With r²SCAN, we obtain for orthorhombic B10NiTh2 (Pbam) a mean Bader basin volume (Th) of 19.2 Å³, a mean Bader basin volume (Ni) of 10.8 Å³ and a mean Bader basin volume (B) of 8.3 Å³.
With r2SCAN+rVV10, we obtain for amorphous Si0.7Ca0.24B0.06O0.413N0.878 (remark: a learned potential made the glass) a longitudinal speed of sound of 7.76 km/s and a transverse speed of sound of 4.46 km/s.
Calculations on monoclinic IrRhTe4 (P2/m) with r2SCAN+rVV10 yield a calculated band gap with spin-orbit coupling of 0.00 eV.
Calculations on Cu2ZnF8 (P21/c) with r²SCAN yield an energy of formation of -1.82 eV per atom.
Calculations on orthorhombic AgCuS (silver copper sulfide) (Cmcm) with r²SCAN yield an energy above hull of 17 meV/atom, a cohesive energy of 3.42 eV/atom and a density of 6.14 g/cm³. Experimentally, AgCuS (Cmcm) has a density of 6.26 g/cm³ (stromeyerite, calculated from X-ray cell).
Calculations on hexagonal Cs3I9Zr2 (P6_3/mmc) with r2SCAN+rVV10 yield a field gradient Vzz (Zr) of -11.3 ×10²¹ V/m², a field gradient's asymmetry (Zr) of 0.00, a quadrupole coupling size (Zr) of 48.0 MHz and a highest NQR line (Zr) of 14.4 MHz.
Calculations on rhombohedral Bi2CaHfO6 (R3) (-3.6% biaxial strain in the (0001) plane, other dimensions held) with SCAN yield a calculated band gap of 3.50 eV.
Calculations on cubic Mo5Nb3 (Im-3m) with GGA-PBEsol yield a density of states within about 0.4 eV of the Fermi level of 0.554 states/eV per atom.
Calculations on rhombohedral Cu3Rh3S8 (R-3m) with r²SCAN yield an electrons per atom (filled shells, Cu 3d) of 9.5, a band centre from the Fermi level (filled shells, Cu 3d) of -2.93 eV, an electrons per atom (filled shells, Rh 4d) of 7.8, a band centre from the Fermi level (filled shells, Rh 4d) of -2.89 eV, an electrons per atom (filled shells, S 3p) of 4.5 and a band centre from the Fermi level (filled shells, S 3p) of -3.80 eV.
With r2SCAN with HSE06's shift, we obtain for amorphous (Ta2O5)0.389(SiO2)0.403(HfO2)0.208 (remark: a learned potential made the glass) a calculated Tauc gap of 4.936 eV and a refractive index at 633 nm of 1.899.
With r²SCAN, we obtain for CaGa6 (P4/mmm) an energy of formation of -0.29 eV per atom.
With r²SCAN, we obtain for monoclinic B2Na3O6Sc (P2_1/c) (at 300 K) a lattice thermal conductivity within one 100 nm grain (a) of 1.8 W/(m K) and a lattice thermal conductivity within one 100 nm grain (b) of 1.8 W/(m K).
With r²SCAN, we obtain for rhombohedral TaW7 (R-3m) a plasma frequency of 6.27 eV, a rms Fermi velocity of 8.54 ×10⁵ m/s, a resistivity times mean free path of 12.0 ×10⁻¹⁶ Ω m², a lowest plasma frequency of 6.25 eV, a highest plasma frequency of 6.31 eV and a resistivity times mean free path along best axis of 11.8 ×10⁻¹⁶ Ω m².
With PET-OMat-S (machine-learned potential), we obtain for trigonal MnO6PbTe (P312) (remark: not the ground state) a lowest optical phonon at the zone centre (negative if imaginary) of 74.72 cm⁻¹.
Calculations on tetragonal Ag3Ca2Ga4Mg (P-4m2) with r²SCAN yield a reflectance (450 nm) of 50 %, a reflectance (550 nm) of 69 %, a reflectance (633 nm) of 81 % and a reflectance (650 nm) of 81 %.
With r2SCAN+U, we obtain for monoclinic Fe2Li6MnO6 (C2/m) a hole mass (along b) of 3.2 m_e.